Computed values

formula; space group; theory; remark; result
tetragonal Ca2O6Ru; P42/mnm; r2SCAN meta-GGA; -; unit cell volume (Z = 2) 246.1 Å³
CaF2-type nickel disilicide; -; SevenNet-l3i5 (machine-learned potential); -; "unit cell volume 160.6 Å³; number of atoms in the cell 12; volume per atom 13.38 Å³"
Ag23GaBAs7S32; Cm; r2SCANh; -; "unit cell volume (Z = 2) 2819 Å³; volume per atom 22.02 Å³"
hexagonal Br2PPbSc; P-6m2; rVV10; -; unit cell volume (Z = 1) 179.9 Å³
1T-palladium ditelluride; -; optB86b-vdW; -; "unit cell volume 73.95 Å³; number of formula units Z 1"
tetragonal vanadium(III) nitride; I4/mmm; r2SCAN meta-GGA; -; unit cell volume (4 atoms) 35.72 Å³
tetragonal hafnium dioxide; -; revTPSS; -; "unit cell volume 65.89 Å³; number of formula units Z 2"
triclinic AgCa2IrO6; P1; r2SCAN meta-GGA; -; unit cell volume (Z = 1) 129.4 Å³
hexagonal GeNi6Zn2; P-62m; DFT (PBEsol); -; "unit cell volume 101.4 Å³; number of formula units Z 1; volume per atom 11.27 Å³"
monoclinic Ca3GaSn3; C2/m; r2SCAN meta-GGA; -; "unit cell volume 781.8 Å³; number of formula units Z 4"
Y2CrZrO6; P21/c; r2SCAN meta-GGA; -; "unit cell volume 247.4 Å³; number of atoms in the cell 20"
hexagonal BBeHf; P63/mmc; r2SCAN meta-GGA; -; "unit cell volume 67.38 Å³; number of atoms in the cell 6"
rhombohedral silver aluminum diselenide; R3m; PBEsol+D3(BJ); -; "unit cell volume (hexagonal axes) 286.6 Å³; number of atoms in the cell 12"
tetragonal Co2Ga2Pa; I4/mmm; r2SCAN meta-GGA; -; "unit cell volume 159.8 Å³; number of atoms in the cell 10"
monoclinic Br2I2In2Pb; C2/m; HSE06 hybrid DFT; -; unit cell volume (Z = 2) 563.4 Å³
monoclinic GeNbO5Sb; P21/c; r2SCAN+rVV10; -; unit cell volume (32 atoms) 449.0 Å³
WC-type niobium(III) nitride; -; r2SCAN meta-GGA; -; "unit cell volume (Z = 1) 21.72 Å³; volume per atom 10.86 Å³"
monoclinic Mn3Rh2Se8; C2/m; r2SCAN meta-GGA; -; "unit cell volume 565.8 Å³; number of formula units Z 2"
orthorhombic CaGe3Pr; Cmcm; r2SCAN meta-GGA; -; unit cell volume (20 atoms) 479.2 Å³
tetragonal AlAuSc2; P4/mmm; r2SCAN meta-GGA; -; "unit cell volume 78.16 Å³; number of atoms in the cell 4"
Sr3Y2Cu2O5Se2; I4/mmm; r2SCAN meta-GGA; -; "unit cell volume 499.6 Å³; number of atoms in the cell 28; volume per atom 17.84 Å³"
tetragonal Au2CNRh2Sr4; I4/mmm; HSE06 hybrid DFT; -; unit cell volume (20 atoms) 449.7 Å³
trigonal Co9Mn5; P3m1; DFT (PBE); doubtful; unit cell volume (14 atoms) 148.7 Å³
monoclinic Hf2S4Se4TaW; C2/m; r2SCAN+D3(BJ); -; unit cell volume (24 atoms) 519.0 Å³